[r2SCAN] Ag4SnF10 (I4/m) (remark: has imaginary modes): phonon ω_min (imaginary modes negative) = -119 cm-1
[r2SCAN+U+rVV10] Mo2OF8 (C2/m) (remark: has imaginary modes): phonon ω_min (imaginary modes negative) = -181 cm-1, phonon cutoff frequency = 760 cm-1, highest long-wavelength LO phonon frequency ω_LO = 756 cm-1
[r2SCAN+U] BaNd2Mn2O7 (I4/mmm) (remark: has imaginary modes): phonon ω_min (imaginary modes negative) = -102 cm-1
[r2SCAN+rVV10] antifluorite K2PtBr6 (remark: has imaginary modes): phonon ω_min (imaginary modes negative) = -27 cm-1, phonon cutoff frequency = 245 cm-1, highest long-wavelength LO phonon frequency ω_LO = 244 cm-1
[r2SCAN+U] BaSrNiF6 (P-31c) (remark: has imaginary modes): phonon ω_min (imaginary modes negative) = -41 cm-1, phonon cutoff frequency = 438 cm-1, highest long-wavelength LO phonon frequency ω_LO = 438 cm-1
[r2SCAN+rVV10] TlAgThCl6 (P-31c) (remark: has imaginary modes): phonon ω_min (imaginary modes negative) = -13 cm-1, phonon cutoff frequency = 293 cm-1
[r2SCAN] ordered Hf0.5Ti0.5O2 (I4_1/a) (remark: has imaginary modes): phonon ω_min (imaginary modes negative) = -34 cm-1, phonon cutoff frequency = 844 cm-1, highest long-wavelength LO phonon frequency ω_LO = 837 cm-1